[HSE06+D3] wurtzite ZnTe: total magnetic moment = 0.00 μB/formula unit
[r²SCAN] monoclinic Ba3In2P4 (space group C2/c, no. 15): total magnetic moment = 0.00 μB/formula unit
[r²SCAN] tetragonal Hf7Zr8WO32 (space group I-42m, no. 121) (remark: the magnetic order is undecided): total magnetic moment = 2.00 μB/formula unit
[r2SCAN+rVV10] trigonal KY3O4F2 (space group P-3m1, no. 164): total magnetic moment = 0.00 μB/formula unit
[r2SCAN+U] triclinic Y7Cu16CoO32 (space group P1, no. 1) (remark: the magnetic order is undecided): total magnetic moment = 4.00 μB/formula unit
[r²SCAN] Ag2HgGeSe4 (space group I-4): total magnetic moment = 0.00 μB/formula unit
[HSEsol] tetragonal Zn4TeS3 (space group I-42m, no. 121): total magnetic moment = 0.00 μB/formula unit
[r²SCAN] orthorhombic Sn3SeS2 (space group Ama2, no. 40): total magnetic moment = 0.00 μB/formula unit
[HSE] tetragonal CuAuMnGeSe4 (space group I-4, no. 82) (remark: another spin order may be lower): total magnetic moment = 5.00 μB/formula unit
[r²SCAN] CrMn3Ge (space group Cm): total magnetic moment = 0.00 μB/formula unit
[GGA-PBE] C15b MgCu4Sn: total magnetic moment = 0.00 μB/formula unit
[GGA-PBE] triclinic TaNbO5 (space group P-1, no. 2): total magnetic moment = 0.00 μB/formula unit